Computed values

When electrons in TlCu3Se2 (space group C2/m) is calculated with HSE06 with spin–orbit coupling, the thermopower S with 1e+18 carriers/cm³ at 900 K is -210 μV/K, the thermopower S with 1e+19 carriers/cm³ at 900 K is -389 μV/K, the thermopower S with 1e+20 carriers/cm³ at 900 K is -247 μV/K and the thermopower S with 1e+21 carriers/cm³ at 900 K is -95 μV/K.

When holes in orthorhombic LaScO3 (space group Pnma) is calculated with r2SCAN with spin–orbit coupling, the thermopower S with 1e+18 carriers/cm³ at 900 K is 854 μV/K, the thermopower S with 1e+19 carriers/cm³ at 900 K is 656 μV/K, the thermopower S with 1e+20 carriers/cm³ at 900 K is 458 μV/K and the thermopower S with 1e+21 carriers/cm³ at 900 K is 262 μV/K.

We ran r2SCAN with spin–orbit coupling on valence-band holes in VSrAsO₆ (space group #163) (remark: The holes are so heavy that they may hop rather than move in bands, which the calculation assumes) and found that its thermopower S with 1e+18 carriers/cm³ at 900 K is 890 μV/K, its thermopower S with 1e+19 carriers/cm³ at 900 K is 692 μV/K, its thermopower S with 1e+20 carriers/cm³ at 900 K is 494 μV/K and its thermopower S with 1e+21 carriers/cm³ at 900 K is 296 μV/K.

We ran r2SCAN with spin–orbit coupling on mobile electrons in ordered BeSn₀.₅Si₀.₅P₂ (space group #82) and found that its thermopower S with 1e+18 carriers/cm³ at 900 K is -574 μV/K, its thermopower S with 1e+19 carriers/cm³ at 900 K is -383 μV/K, its thermopower S with 1e+20 carriers/cm³ at 900 K is -218 μV/K and its thermopower S with 1e+21 carriers/cm³ at 900 K is -115 μV/K.